First-principles data

SrAgScSe3 (space group #11) by r²SCAN -> one-dimensional r.m.s. amplitude of vibration of silver atoms at 0 K 0.048 angstrom, one-dimensional r.m.s. amplitude of vibration of strontium atoms at 0 K 0.047 angstrom, one-dimensional r.m.s. amplitude of vibration of scandium atoms at 0 K 0.049 angstrom, one-dimensional r.m.s. amplitude of vibration of selenium atoms at 0 K 0.044 angstrom
YIn(PO4)2 (space group #119) by r²SCAN -> energy offset between the first and second valence bands 0.11 eV
Ba2AuSn (space group #123) by r²SCAN -> interband contribution to ε2 at 3 eV 6.2, interband contribution to ε2 at 5 eV 5.6
HfFe6Sn6 (space group #191) by r²SCAN -> modulus of rigidity 64.9 GPa, elastic modulus 164 GPa, Poisson's ratio (μ) 0.26, density 9.19 g cm⁻³, bulk modulus −V(∂P/∂V) 114 GPa, universal anisotropy index A^U 0.36
YCuSn (space group P4/nmm) by r²SCAN -> cell volume per atom 22 Å^3/atom
MgHg4SeTe4 (space group #44), under an applied pressure of 2 GPa by LDA -> cell volume per atom 31 Å^3/atom
Bi2TeO6 (space group #14) by r²SCAN -> me* 1.30 mₑ
manganese(II) fluorosulfate (space group #147) by r2SCAN+U+rVV10 and HSE06 -> high-frequency dielectric constant ε∞ 2.23, phonon contribution to the static permittivity 2.07, refractive index 1.49, birefringence 0.063, sub-bandgap reflectance 0.039, αe 10.5 Å³ per formula unit
Ag2BeGeSe4 (space group #82), point defect Ge_Be, under the most favorable growth conditions for the defect by r2SCAN with HSE06 band edges (remark: further charges may be stable) -> formation energy for EF in the middle of the band gap 0.86 eV
Mg8RuIr2 (space group #71) by r²SCAN -> DOS at the Fermi level (SOC included) 0.34 per eV per atom, E_coh (SOC) 3.17 eV/atom
Sr2In2O5(100) (Ima2)/gallium antimonide (100) (F-43m) by r2SCAN+rVV10 -> work of separation 2.78 J m⁻², shortest distance across the interface 1.81 angstrom, interface dipole -0.49 eV
Cs2Na2SeTe (space group #99) by GGA-PBEsol -> static dielectric constant κ 9